C₂₀H₂₄Br₂N₈O₆S₂ [P-1] by r2SCAN+rVV10 => CBM effective mass 17.00 m_0
Cr₃GeC [Cmcm], j: 0.57, double counting: fixed, bands: pbesol, kelvin: 600 by PBEsol+DMFT at 600 K with J = 0.57 eV and a fixed double counting => smaller of the magnetic-ion shares of the valence and conduction band edge states in DMFT, taken as 0 when no gap exists or a wide band sets it 0.00 %
In₃GaS₃Se₃ [R3], -2% biaxial strain in the (0001) plane by HSE06 => calculated minimum direct band gap 0.413 eV, elastic strain energy 9.150 meV per atom, average in-plane stress (tensile positive) -3.278 GPa
Cd₃Zn₇Al₄Se₁₅ [P1] by r2SCAN => magnetic moment per atom 0.00 μ_B/atom
zirconium(IV) fluoride [C2/c] by r2SCAN => hole mass m_h at 5 degrees from [10−1] 3.5 m_0, b-axis hole mass m_h,b 8.4 m_0, hole mass m_h at 24 degrees from [101] 15 m_0
YBi₂InO₆ [P2₁/c], at 600 K by r2SCAN => cubic anharmonic force as a percentage of the harmonic force at classical thermal displacements 23, percentage of the inverse lifetime of heat-carrying phonons due to four-phonon collisions 23, tunnelling contribution as a percentage of thermal conductivity 32
CrFe₂Ni [Cmm2] by r2SCAN => magnetization 1.37 T, spin polarisation P(E_F) -16 %
Sr₃Y₄O₉ [C2/m] by HSE06 => calculated minimum vertical gap between the valence and conduction bands 4.85 eV, D_calc 5.23 g/cm^3, ΔE vs. competing phases 38 meV per atom
(100)-oriented Zr₂TiPd₄As₄ surface [Pm], top layer Ti, then Pd and, on the other side, top layer Pd, then As, As, Pd, Zr, Zr, Pd, As, As, Pd and Ti by r2SCAN => mean surface excess energy per unit area 1.17 J m⁻², average isotropic surface stress (positive = tensile) -1.3 N/m
Be₂SnGeP₄ [I-4] by HSE06 => calculated minimum vertical gap between the valence and conduction bands 1.83 eV, calculated band gap in the presence of spin-orbit coupling 1.58 eV, D_calc 3.73 g/cm^3, ΔE vs. competing phases 18 meV per atom
BaIn₂P₂ [P2/m] by r2SCAN+rVV10 shifted to the HSE06 gap => index of refraction along b at a wavelength of 589 nm 3.86, refractive index at 589 nm in a direction 47° from the a axis 3.94, principal refractive index at 589 nm (axis inclined 41° to c) 4.11
MnPd6Sb [P4/mmm] by r2SCAN => largest local spin moment inside an integration sphere 4.27 Bohr magnetons
Zr3GaC [Cmcm] by r2SCAN => average volume per atom 17.8 Å^3/atom
Cu2ZrSn [P63/mmc] by r2SCAN => N(E_F) including spin-orbit coupling 0.17 per eV per atom
YAgIn [Pnma] by r2SCAN => mean Bader basin volume V_Bader of Y 17.4 Å3, mean Bader basin volume V_Bader of Ag 26.1 Å3, mean Bader basin volume V_Bader of In 27.1 Å3
ScTiIr [P-62m] by HSE06 => N(E) within ~0.2 eV of E_F 0.821 states/eV per atom
TlGdP4O12 [C2/c] by r2SCAN => energy above the hull (EAH) 0.0 meV per atom, cohesive energy (E_coh) 5.50 eV per atom, D_calc 4.61 g/cm^3, formation energy E_f calculated with spin–orbit coupling (SOC) -2.507 eV per atom
BaSr₄Pd [C2/c] by r2SCAN => elastic shear modulus 7.9 GPa, elastic modulus 19.5 GPa, Poisson ratio 0.24, D_calc 3.32 g/cm^3, bulk modulus B 12.1 GPa, universal anisotropy index (5G_V/G_R + K_V/K_R − 6) 0.74
a-(Al₂O₃)₀.₆₃₈(HfO₂)₀.₂₇₆(Lu₂O₃)₀.₀₈₆ by r2SCAN+rVV10 (remark: a learned potential made the glass; this method failed its lab check; its conductivities tend to be low) => harmonic (Allen-Feldman) thermal conductivity at 600 K 1.27 W m⁻¹ K⁻¹
C10F4N4S4 [P21/c] by r2SCAN+D3(BJ) => CBM effective mass 4.75 m_0
CoGaCrO₄ [P4₁22], at 600 K by r2SCAN+U => phononic part of the thermal conductivity 11 W m⁻¹ K⁻¹, k_L (no isotope scattering) 11 W m⁻¹ K⁻¹, lattice contribution to the thermal conductivity with 100 nm grains 6.1 W m⁻¹ K⁻¹, lattice thermal diffusivity 3.1 mm²/s, heat capacity at constant volume (C_v) 3.65 MJ/(m³ K), anharmonic phonon linewidth as a percentage of phonon frequency (weighted by heat capacity) 2.2
Ti₂RuCu [P4/mmm] by r2SCAN => mean imaginary part of the interband dielectric function from 800 to 2500 nm 28
Ga₂Te₂BrI [Cm] by optPBE-vdW => calculated energy band gap 0.88 eV
MgZnO₂ [Pmc2₁], self-trapped electron polaron by r2SCAN (remark: no self-trapped carrier was found) => polaron self-trapping energy 0.00 eV